When RuRh5 in Cmmm is calculated with r²SCAN, the volume is 13.7 Å³ per atom.

We ran r2SCAN+U on ZnNiMoO(PO$_{4}$)$_{2}$ in Pnma and found that its volume is 12.0 Å³ per atom.